Crystal & Space group & Method & Formation enthalpy [eV per atom] \\
\hline
cubic AsPdZn & F$\bar{4}$3m & r2SCAN meta-GGA & -0.30 \\